Computed values

r2SCAN+rVV10 gives a-(SiO$_2$)$_{0.467}$(Al$_2$O$_3$)$_{0.198}$(SrO)$_{0.335}$ (remark: a learned potential made the glass) a density of 3.149 g/cm³, an elastic modulus of 73.311 GPa, a mean cation coordination number of 4.844, a mean bond length of 2.049 Å and an energy of formation from the elements of -3.191 eV/atom.